Calculated properties

Task: estimate the HSE06 result for InAl₂PAs₂ (Immm, #71).
Answer: lowest optical phonon frequency at Γ (imaginary shown as negative) 83.87 cm-1

Task: estimate the r2SCAN result for the calcium indium oxide Ca₂In₂O₅ (Pnma, #62).
Answer: theoretical electronic band gap 1.84 eV

Task: estimate the r2SCAN result for the barium zinc copper fluoride Ba₄ZnCuF₁₂ (C2/m, #12).
Answer: calculated density 5.573 g/cm3, average nearest-neighbor distance 2.250 angstrom, unit-cell parameter a 5.823 angstrom, unit-cell edge length b 15.93 angstrom, c 5.823 angstrom and angle between the a and c axes of the conventional cell 90.02 °

Task: estimate the r2SCAN result for the (010) surface plane of β-NaFeO2-type ZnGeN₂ (N termination above ZnGe, from the bulk band edges).
Answer: VBM depth below vacuum 6.29 eV

Q: What does r²SCAN+rVV10 give for 3R-Ta₂CS₂ (R3̄m, #166)?
A: The stiffness coefficient c11 is 302 GPa, the stiffness coefficient c12 is 65.3 GPa, the stiffness coefficient c13 is 20.4 GPa, the stiffness coefficient c33 is 57.3 GPa, the stiffness coefficient c44 is 15.1 GPa and the stiffness coefficient c14 is -5.2 GPa.

Q: What does r2SCAN give for CsCl-type MnRh?
A: The unit-cell parameter a is 3.022 angstrom, the calculated density is 9.493 g/cm3, the average nearest-neighbor distance is 2.617 angstrom, the shortest Mn–X distance (X in the first shell) is 2.617 angstrom and the maximum distance from Mn to its first-shell neighbors is 2.617 angstrom.
In the lab, it shows a = 3.051 Å (CsCl type (B2), X-ray diffraction).

Q: What does r2SCAN give for intermetallic Ca₂FeIr₃Ga₄ (P4̄m2, #115)?
A: The Ca magnetic moment is -0.03 μ_B and the Fe magnetic moment is 2.80 μ_B.

Q: What does r2SCAN give for the mercury palladium rhodium oxide HgPdRh₂O₆ (Cmmm, #65)?
A: The Pd magnetic moment is -0.04 μ_B and the Rh magnetic moment is 0.32 μ_B.